First-principles data

Crystal	Space group	Functional	Result
rock-salt AlP	Fm-3m	BLYP	unit cell volume 140.7 Å³; number of atoms in the cell 8; volume per atom 17.59 Å³
tetragonal AlPd4Hf	I4/mmm	r²SCAN	unit cell volume (Z = 4) 364.8 Å³